DFT results

Si (110) covered by Ca₅Ag₃; r2SCAN with HSE06 band edges (remark: this method failed its lab check); E_c − E_F at the interface: 0.61 eV; E_F − E_v at the interface: 0.51 eV